Ba2AlGeSi2 [P-6m2] by linear response in PBEsol → total EPC strength 0.85